First-principles data

Q: What does PBEsol+U give for orthorhombic FeOF (Pmn2₁)?
A: The magnetic moment is 0.00 μB/formula unit.

Q: What does DFT-PBEsol give for cubic La₃Te₄ (I4̄3d)?
A: The magnetic moment is 0.00 μB/formula unit.